| crystal | symmetry | system | method | electronic specific heat coefficient [mJ/(mol K²)] |
|---|---|---|---|---|
| L12 Ti3Al | Pm-3m | - | PBEsol+DMFT | 11.980 |
| Rh6Cu3Sn2Si | Immm | - | PBEsol+DMFT | 13.68 |
| CaNi2P2 | I4/mmm | - | PBEsol+DMFT | 5.850 |
| TiV2Ga3 | Cmmm | -2.4% uniaxial strain along [010] | PBEsol+DMFT | 9.192 |
| Al2RhRu2Ti | Cmmm | - | PBEsol+DMFT | 5.304 |
| Al4Cr | Im-3m | - | PBEsol+DMFT | 0.310 |
| MoVTe4 | P-6m2 | - | PBEsol+DMFT | 21.246 |
| IrFe3(100) slab | Pmmn | 6.0 Å slab | PBEsol+DMFT | 42.92 |
| V3SnCGe3 | P3m1 | lattice fixed to that of SnSi3CGe3 | PBEsol+DMFT | 59.144 |
| Cu5NiPt4 | P4/mmm | under biaxial strain of -1% in the (001) plane | PBEsol+DMFT | 27.44 |
| tetragonal MoGe2 | - | -1.5% uniaxial deformation along [100] | PBEsol+DMFT | 1.695 |
| VHfB4 | Pmmm | (1+1) SL | PBEsol+DMFT | 9.156 |
| ZnNiCoZr | F-43m | - | PBEsol+DMFT | 11.256 |
| W3NbTa2 | Cmmm | - | PBEsol+DMFT | 10.290 |
| MoW5N6 | P3m1 | under biaxial strain of -1% in the (0001) plane | PBEsol+DMFT | 19.46 |
| Al2Co3Ti | P4/mmm | - | PBEsol+DMFT | 18.000 |